Simulation summary

With LDA, we obtain for Be₂RaCl₆ (C2) an attenuation length at a wavelength of 30.4 nm from time-dependent DFT of 191.3 nm, an attenuation length at a wavelength of 58.4 nm from time-dependent DFT of 8.8 nm, a TD-DFT reflectivity R at λ = 30.4 nm of 0.40 %, a TD-DFT reflectivity R at λ = 58.4 nm of 15.1 % and an α⁻¹(30.4 nm)/α⁻¹(58.4 nm) of 21.7. Calculations on AlTcCr₂Si₅ (I4mm) with LDA yield an attenuation length at a wavelength of 30.4 nm from time-dependent DFT of 51.1 nm, an attenuation length at a wavelength of 58.4 nm from time-dependent DFT of 16.1 nm, a TD-DFT reflectivity R at λ = 30.4 nm of 0.20 % and a TD-DFT reflectivity R at λ = 58.4 nm of 37.0 %. Calculations on RuOsIrBe (P4mm) with r²SCAN yield an attenuation length at a wavelength of 30.4 nm from time-dependent DFT of 18.0 nm, an attenuation length at a wavelength of 58.4 nm from time-dependent DFT of 4.4 nm, a TD-DFT reflectivity R at λ = 30.4 nm of 1.47 % and a TD-DFT reflectivity R at λ = 58.4 nm of 31.6 %. Calculations on Li2ZrF6 (P-31m) with LDA yield an attenuation length at a wavelength of 30.4 nm from time-dependent DFT of 9.3 nm, an attenuation length at a wavelength of 58.4 nm from time-dependent DFT of 8.6 nm, a TD-DFT reflectivity R at λ = 30.4 nm of 1.93 %, a TD-DFT reflectivity R at λ = 58.4 nm of 6.8 % and an α⁻¹(30.4 nm)/α⁻¹(58.4 nm) of 1.1. Calculations on BeMgS₄ (P2₁/c) with LDA yield an attenuation length at a wavelength of 30.4 nm from time-dependent DFT of 298.7 nm, an attenuation length at a wavelength of 58.4 nm from time-dependent DFT of 15.5 nm, a TD-DFT reflectivity R at λ = 30.4 nm of 0.29 %, a TD-DFT reflectivity R at λ = 58.4 nm of 15.1 % and an α⁻¹(30.4 nm)/α⁻¹(58.4 nm) of 19.3. Calculations on AlLiCl₄ (P2/c) with LDA yield an attenuation length at a wavelength of 30.4 nm from time-dependent DFT of 325.8 nm, an attenuation length at a wavelength of 58.4 nm from time-dependent DFT of 11.1 nm, a TD-DFT reflectivity R at λ = 30.4 nm of 0.38 %, a TD-DFT reflectivity R at λ = 58.4 nm of 11.2 % and an α⁻¹(30.4 nm)/α⁻¹(58.4 nm) of 29.2. Calculations on AlHS₂ (Pmn2₁) with LDA yield an attenuation length at a wavelength of 30.4 nm from time-dependent DFT of 369.8 nm, an attenuation length at a wavelength of 58.4 nm from time-dependent DFT of 24.3 nm, a TD-DFT reflectivity R at λ = 30.4 nm of 0.18 %, a TD-DFT reflectivity R at λ = 58.4 nm of 6.7 % and an α⁻¹(30.4 nm)/α⁻¹(58.4 nm) of 15.2. With LDA, we obtain for Ga2Hf5N3 (R-3m) an attenuation length at a wavelength of 30.4 nm from time-dependent DFT of 7.3 nm, an attenuation length at a wavelength of 58.4 nm from time-dependent DFT of 12.4 nm, a TD-DFT reflectivity R at λ = 30.4 nm of 2.93 % and a TD-DFT reflectivity R at λ = 58.4 nm of 9.9 %. Calculations on LiCl (Pm-3n) with r²SCAN yield an attenuation length at a wavelength of 30.4 nm from time-dependent DFT of 519.8 nm, an attenuation length at a wavelength of 58.4 nm from time-dependent DFT of 23.5 nm, a TD-DFT reflectivity R at λ = 30.4 nm of 0.11 %, a TD-DFT reflectivity R at λ = 58.4 nm of 2.5 % and an α⁻¹(30.4 nm)/α⁻¹(58.4 nm) of 22.1. Calculations on Tc₄H₃ (Fd-3m) with r²SCAN yield an attenuation length at a wavelength of 30.4 nm from time-dependent DFT of 20.2 nm, an attenuation length at a wavelength of 58.4 nm from time-dependent DFT of 5.0 nm, a TD-DFT reflectivity R at λ = 30.4 nm of 0.39 % and a TD-DFT reflectivity R at λ = 58.4 nm of 33.0 %.